{"formula": "Al2Be3Si6O18 beryl", "measured": "C33 = 277.6 GPa (beryl, single crystal, 298 K), C44 = 66.1 GPa (hexagonal, single crystal, 298 K), C66 = 97.25 GPa (beryl)", "xc": "HSE06", "elastic stiffness constant C33 [GPa]": 290, "elastic stiffness constant C44 [GPa]": 65.6, "elastic stiffness constant C66 [GPa]": 89.6}
{"formula": "K2Cr4O13", "sg": "Pc", "xc": "r²SCAN", "single-crystal elastic constant C11 [GPa]": 32.8, "single-crystal elastic constant C12 [GPa]": 5.5, "single-crystal elastic constant C13 [GPa]": 12.3, "single-crystal elastic constant C22 [GPa]": 30.6, "single-crystal elastic constant C23 [GPa]": 9.4, "single-crystal elastic constant C33 [GPa]": 27.9}